hexagonal CaP (space group P-62m), 300 K by DFT (r2SCAN) → phonon frequency below which 50% of the heat is carried 98 cm^-1, phonon frequency below which 90% of the heat is carried 194 cm^-1
tetragonal CoO6SbZr (space group P42nm), 600 K by r2SCAN+U → phonon frequency below which 50% of the heat is carried 78 cm^-1, phonon frequency below which 90% of the heat is carried 256 cm^-1
monoclinic CuF4Ni (space group P21/c), 600 K by r2SCAN+U → phonon frequency below which 50% of the heat is carried 79 cm^-1, phonon frequency below which 90% of the heat is carried 209 cm^-1
orthorhombic N2SiZn (space group Pna21), 300 K by DFT (r2SCAN) → phonon frequency below which 50% of the heat is carried 69 cm^-1, phonon frequency below which 90% of the heat is carried 116 cm^-1
Cu6WSiS8 (space group P63mc), at 600 K by DFT (r2SCAN) → phonon frequency below which 50% of the heat is carried 34 cm^-1, phonon frequency below which 90% of the heat is carried 52 cm^-1
hexagonal CuLa3Se7Si (space group P63), 300 K by r2SCAN+rVV10 → phonon frequency below which 50% of the heat is carried 34 cm^-1, phonon frequency below which 90% of the heat is carried 80 cm^-1
rhombohedral Ba3MgO6Pt (space group R-3c), 600 K by DFT (r2SCAN) → phonon frequency below which 50% of the heat is carried 55 cm^-1, phonon frequency below which 90% of the heat is carried 163 cm^-1
tetragonal La2O5Pt2 (space group P42/m), 300 K by DFT (r2SCAN) → phonon frequency below which 50% of the heat is carried 55 cm^-1, phonon frequency below which 90% of the heat is carried 135 cm^-1
monoclinic InMoO4 (space group C2/c), 600 K by r2SCAN+U → phonon frequency below which 50% of the heat is carried 72 cm^-1, phonon frequency below which 90% of the heat is carried 398 cm^-1
La5GaSe8 (space group I-4), at 300 K by r2SCAN+rVV10 → phonon frequency below which 50% of the heat is carried 38 cm^-1, phonon frequency below which 90% of the heat is carried 143 cm^-1
orthorhombic O4Pr2SiTe, 300 K by DFT (r2SCAN) → phonon frequency below which 50% of the heat is carried 56 cm^-1, phonon frequency below which 90% of the heat is carried 173 cm^-1
rhombohedral AlAsO3 (space group R-3), 600 K by r2SCAN+rVV10 → phonon frequency below which 50% of the heat is carried 70 cm^-1, phonon frequency below which 90% of the heat is carried 251 cm^-1
rhombohedral Fe2NiO12P3 (space group R-3c), 300 K by r2SCAN+U → phonon frequency below which 50% of the heat is carried 65 cm^-1, phonon frequency below which 90% of the heat is carried 175 cm^-1
L12 Al3Sc (space group Pm-3m), 300 K by DFT (r2SCAN) → phonon frequency below which 50% of the heat is carried 192 cm^-1, phonon frequency below which 90% of the heat is carried 270 cm^-1
tetragonal GeHf3 (space group P42/n), 300 K by DFT (r2SCAN) → phonon frequency below which 50% of the heat is carried 37 cm^-1, phonon frequency below which 90% of the heat is carried 92 cm^-1
orthorhombic CoGeMn (space group Pnma), 300 K by DFT (r2SCAN) → phonon frequency below which 50% of the heat is carried 67 cm^-1, phonon frequency below which 90% of the heat is carried 190 cm^-1
orthorhombic O4SeSiTb2 (space group Pbcm), 300 K by DFT (r2SCAN) → phonon frequency below which 50% of the heat is carried 54 cm^-1, phonon frequency below which 90% of the heat is carried 248 cm^-1
Cs2P2Se6 (space group Immm), at 300 K by r2SCAN+rVV10 → phonon frequency below which 50% of the heat is carried 25 cm^-1, phonon frequency below which 90% of the heat is carried 145 cm^-1
orthorhombic Ba2Bi2O7 (space group Imma), 600 K by DFT (r2SCAN) → phonon frequency below which 50% of the heat is carried 40 cm^-1, phonon frequency below which 90% of the heat is carried 210 cm^-1
orthorhombic In2S3 (space group Cmc21), 300 K by r2SCAN+rVV10 → phonon frequency below which 50% of the heat is carried 34 cm^-1, phonon frequency below which 90% of the heat is carried 89 cm^-1
rhombohedral FOSm, 300 K by DFT (r2SCAN) → phonon frequency below which 50% of the heat is carried 67 cm^-1, phonon frequency below which 90% of the heat is carried 179 cm^-1
orthorhombic SiTe4Zr (space group Cmc21), 300 K by r2SCAN+rVV10 → phonon frequency below which 50% of the heat is carried 38 cm^-1, phonon frequency below which 90% of the heat is carried 75 cm^-1
tetragonal FeO4Y (space group I41/amd), 300 K by r2SCAN+U → phonon frequency below which 50% of the heat is carried 75 cm^-1, phonon frequency below which 90% of the heat is carried 187 cm^-1
Sr3ZnNiO6 (space group R-3c), at 300 K by r2SCAN+U → phonon frequency below which 50% of the heat is carried 60 cm^-1, phonon frequency below which 90% of the heat is carried 193 cm^-1
trigonal Ba3CrNb2O9 (space group P-3m1), 300 K by r2SCAN+U → phonon frequency below which 50% of the heat is carried 64 cm^-1, phonon frequency below which 90% of the heat is carried 266 cm^-1
monoclinic AuSbTe (space group C2/c), 600 K by r2SCAN+rVV10 → phonon frequency below which 50% of the heat is carried 28 cm^-1, phonon frequency below which 90% of the heat is carried 54 cm^-1
orthorhombic CuO3Y (space group Pbcm), 300 K by DFT (r2SCAN) → phonon frequency below which 50% of the heat is carried 69 cm^-1, phonon frequency below which 90% of the heat is carried 177 cm^-1
half-Heusler BiRhTi, 600 K by DFT (r2SCAN) → phonon frequency below which 50% of the heat is carried 56 cm^-1, phonon frequency below which 90% of the heat is carried 94 cm^-1
half-Heusler ScAuSn (space group F-43m), at 600 K by DFT (r2SCAN) → phonon frequency below which 50% of the heat is carried 43 cm^-1, phonon frequency below which 90% of the heat is carried 90 cm^-1
Ga2AlCrO6 (space group R3), at 600 K by r2SCAN+U → phonon frequency below which 50% of the heat is carried 90 cm^-1, phonon frequency below which 90% of the heat is carried 256 cm^-1
tetragonal MnO2 (space group P42/m), 300 K by r2SCAN+U → phonon frequency below which 50% of the heat is carried 100 cm^-1, phonon frequency below which 90% of the heat is carried 269 cm^-1
rhombohedral GeSb2Te4 (space group R3m), 300 K by r2SCAN+rVV10 → phonon frequency below which 50% of the heat is carried 35 cm^-1, phonon frequency below which 90% of the heat is carried 83 cm^-1